DFT results

[r2SCAN+rVV10] Ni2Cr2Se5 in C2/m: signed distance to the hull of all other phases (positive above) = 19 meV per atom, cohesive energy Ec = 4.03 eV/atom
[r²SCAN] SrCaMoTe4 in P2/m: signed distance to the hull of all other phases (positive above) = 55 meV per atom, cohesive energy Ec = 3.86 eV/atom
[r2SCAN+rVV10] KIn2Sb2 in C2/m (remark: with spin-orbit coupling): signed distance to the hull of all other phases (positive above) = 41 meV per atom
[r²SCAN] MgZn4Be3Te8 in P-4: signed distance to the hull of all other phases (positive above) = 24 meV per atom
[r²SCAN] NaLi2Ca3Mg3SbAs2Te3 in P31m: signed distance to the hull of all other phases (positive above) = 60 meV per atom
[r²SCAN] Tl3YF6 in P21/c (remark: with spin-orbit coupling): signed distance to the hull of all other phases (positive above) = 55 meV per atom
[r2SCAN+U] Ca7Mn8Si17O48 in P1: signed distance to the hull of all other phases (positive above) = 44 meV per atom
[r²SCAN] LiNbFe2P2 in P4/nmm: signed distance to the hull of all other phases (positive above) = 38 meV per atom, D(EF) = 0.31 per eV per atom
[r²SCAN] TiAl5 in P2/m: signed distance to the hull of all other phases (positive above) = 73 meV per atom, D(EF) = 0.42 per eV per atom
[HSE] Mg3BeO4 in P1: signed distance to the hull of all other phases (positive above) = 50 meV per atom
[r²SCAN] YGe3N3 in P1: signed distance to the hull of all other phases (positive above) = 108 meV per atom
[r2SCAN+U] CaCdMn11Al7Si11O44(AsO4) in P1: signed distance to the hull of all other phases (positive above) = 15 meV per atom